{"formula": "hexagonal Ba2RhTaO6", "sg": "P63/mmc", "case": "T = 300 K", "xc": "DFT (r2SCAN)", "cubic-to-harmonic force ratio in percent at classical thermal displacements": 14, "% of heat-carrying phonon scattering from 4ph processes": 7, "percentage contribution of tunneling to thermal conductivity": 10}
{"formula": "cubic CuCo4GaS8", "sg": "F-43m", "case": "T = 300 K", "xc": "DFT (r2SCAN)", "cubic-to-harmonic force ratio in percent at classical thermal displacements": 13, "% of heat-carrying phonon scattering from 4ph processes": 5, "percentage contribution of tunneling to thermal conductivity": 1}
{"formula": "CuMn3Sn2S8", "sg": "R3m", "case": "at 300 K", "xc": "DFT (r2SCAN)", "cubic-to-harmonic force ratio in percent at classical thermal displacements": 21, "% of heat-carrying phonon scattering from 4ph processes": 6, "percentage contribution of tunneling to thermal conductivity": 8}
{"formula": "ν-dysprosium borate", "case": "T = 300 K", "xc": "DFT (r2SCAN)", "cubic-to-harmonic force ratio in percent at classical thermal displacements": 13, "% of heat-carrying phonon scattering from 4ph processes": 8, "percentage contribution of tunneling to thermal conductivity": 12}
{"formula": "monoclinic Sr2Al2GeO7", "sg": "P21", "case": "T = 300 K", "xc": "DFT (r2SCAN)", "cubic-to-harmonic force ratio in percent at classical thermal displacements": 16, "% of heat-carrying phonon scattering from 4ph processes": 9, "percentage contribution of tunneling to thermal conductivity": 12}
{"formula": "tetragonal SrMn2P2", "sg": "I4/mmm", "case": "T = 300 K", "xc": "DFT (r2SCAN)", "cubic-to-harmonic force ratio in percent at classical thermal displacements": 20, "% of heat-carrying phonon scattering from 4ph processes": 14, "percentage contribution of tunneling to thermal conductivity": 2}
{"formula": "monoclinic Ba4YbRu3O12", "sg": "Cm", "case": "T = 300 K", "xc": "DFT (r2SCAN)", "cubic-to-harmonic force ratio in percent at classical thermal displacements": 17, "% of heat-carrying phonon scattering from 4ph processes": 11, "percentage contribution of tunneling to thermal conductivity": 17}
{"formula": "AgCd2AlSe4", "sg": "I-42m", "case": "at 300 K", "xc": "r2SCAN+rVV10", "cubic-to-harmonic force ratio in percent at classical thermal displacements": 23, "% of heat-carrying phonon scattering from 4ph processes": 35, "percentage contribution of tunneling to thermal conductivity": 6}